First-principles data

compound	symmetry	system	theory	remark	total spin magnetic moment of the cell [μB]	maximum local spin moment [μB]
CuBC$_4$N$_4$	P$\bar{4}$3m	Zn-for-B substitution, 1 in every 4 substituted	LDA	-	1	0.195
Sn$_2$Zn$_2$NAs$_3$	C2	Ge-for-As substitution (site 1 of 2), 1 in every 12 substituted	PBEsol	doubtful: the moment doesn't fit the electron count, so bands are partly filled on this k-mesh	0.853	0.163
CuLi$_4$NBr$_2$	Immm	Te-for-Br substitution, 1 in every 10 substituted	r2SCAN	-	1	0.116
PtK$_2$Br$_4$	P4/mmm	Se-for-Br substitution, 1 in every 16 substituted	BLYP	-	1	0.542
SnMn$_2$CaO$_6$	R3	Cd-for-Mn substitution (site 2 of 2), 1 in every 8 substituted	PBEsol	-	27	3.857
Sc$_2$MgGeO$_6$	R3	Sb-for-Ge substitution, dopant: Sb, 25%	AM05	-	0.999	0.264
Cd4Zn3Te7	Imm2	neutral Cu interstitial, 28-atom cell	rMS-RPBEl	doubtful: the moment doesn't fit the electron count, so bands are partly filled on this k-mesh	0.776	0.116
Mg3Zn4S2Se5	R3m	neutral Zn vacancy (site 3 of 4), 42-atom cell	SOGGA11	doubtful: the moment doesn't fit the electron count, so bands are partly filled on this k-mesh	1	0.180